Simulation summary

Q: What does r2SCAN+U+rVV10 give for Na2CaMnBr6 (space group R3)?
A: The hole mass (in the ab plane) is 26 m_e and the hole mass (along c) is 29 m_e.

Q: What does r²SCAN give for trigonal Ba3Tb2IrO9 (space group P-3m1)?
A: The hole mass (in the ab plane) is 2.8 m_e and the hole mass (along c) is 3.7 m_e.

Task: estimate the r2SCAN+U+rVV10 result for RbWOBr4 (space group C2/m).
Answer: hole mass (along a) 1.5 m_e, hole mass (along b) 12 m_e and hole mass (normal to the ab plane) 16 m_e

Task: estimate the r2SCAN+rVV10 result for orthorhombic K4BrCl3 (space group Cmmm).
Answer: hole mass (along c) 1.4 m_e, hole mass (along a) 23 m_e and hole mass (along b) 34 m_e

Task: estimate the r2SCAN+U+rVV10 result for trigonal K2LiCrCl6 (space group P-3m1).
Answer: hole mass (in the ab plane) 4.0 m_e and hole mass (along c) 6.1 m_e

Q: What does r2SCAN+rVV10 give for triclinic AuSb2Xe2F12 (space group P-1)?
A: The hole mass (at 6° from [01−1]) is 9.2 m_e.

Q: What does r2SCAN+U give for triclinic CsK2V3F12 (space group P-1)?
A: The hole mass (at 2° from [111]) is 24 m_e.

Task: estimate the r²SCAN result for monoclinic TlP2IO8 (space group C2/m).
Answer: hole mass (along [10−1]) 0.96 m_e, hole mass (at 2° from [101]) 2.1 m_e and hole mass (along b) 4.0 m_e

Q: What does r2SCAN+rVV10 give for monoclinic GaCl3 (space group C2/m)?
A: The hole mass (along b) is 1.8 m_e, the hole mass (at 4° from c) is 8.4 m_e and the hole mass (at 4° from the normal to the bc plane) is 15 m_e.

Task: estimate the r2SCAN+U+rVV10 result for monoclinic Mn5SnBr12 (space group C2/m).
Answer: hole mass (at 5° from a) 2.8 m_e, hole mass (along b) 2.9 m_e and hole mass (at 5° from the normal to the ab plane) 13 m_e

Task: estimate the r2SCAN+U result for trigonal AgZnCrF6 (space group P-31c).
Answer: hole mass (in the ab plane) 12 m_e and hole mass (along c) 4.5 m_e

Q: What does r²SCAN give for trigonal Rb3Ag(SeO4)2 (space group P-3m1)?
A: The hole mass (in the ab plane) is 4.1 m_e and the hole mass (along c) is 10 m_e.